Calculated properties

TiW3Se5Te3 [Pm]
functional: PBE+D3(BJ)
unit cell volume (Z = 1): 259.0 Å³

VTiZr2S8 [P-3m1]
functional: BEEF-vdW
cell volume: 270.4 Å³
number of atoms in the cell: 12

Nb4Ni2S8Te3Se [P1]
functional: rVV10
cell volume: 389.7 Å³
number of atoms in the cell: 18

Ga3Ti5O [P6_3/mcm]
functional: r2SCAN meta-GGA
unit cell volume (Z = 2): 259.6 Å³

Ni6HfSb [P4/mmm]
functional: r2SCAN meta-GGA
unit cell volume (8 atoms): 100.5 Å³
volume per atom: 12.57 Å³

β-NiO(OH) [C2/m]
functional: r2SCAN meta-GGA
volume of the unit cell: 132.6 Å³
number of atoms in the cell: 16

Bi5Hf3La [P-62m]
functional: DFT (PBE)
unit cell volume: 366.9 Å³
number of atoms in the cell: 9

AgYSeTe [C2/m]
functional: r2SCAN meta-GGA
unit cell volume: 436.9 Å³
number of atoms in the cell: 16

TaS2 [P-6m2]
functional: r2SCAN+D3(BJ)
conventional cell volume (Z = 4): 232.3 Å³

RuHfSi [P-6m2]
functional: MACE-MPA-0 (machine-learned potential)
unit cell volume (Z = 1): 48.15 Å³

YSeF [P-6m2]
functional: LAK
unit cell volume (3 atoms): 56.31 Å³

AlRu2Si [P4/mmm]
functional: r2SCAN meta-GGA
unit cell volume: 50.84 Å³
number of formula units Z: 1
volume per atom: 12.71 Å³

Zn2Ge [Fm-3m]
functional: r2SCAN meta-GGA
unit cell volume (12 atoms): 211.8 Å³

Hg2PtCaSr4 [Fmmm]
functional: r2SCAN meta-GGA
unit cell volume: 2163 Å³
number of formula units Z: 8

AlZn2CaSi [I-4m2]
functional: PET-OMAD-S (machine-learned potential)
volume of the unit cell: 178.7 Å³
number of atoms in the cell: 10
volume per atom: 17.87 Å³

RuTi3C3 [P4/mmm]
functional: r2SCAN meta-GGA
conventional cell volume (7 atoms): 76.79 Å³
volume per atom: 10.97 Å³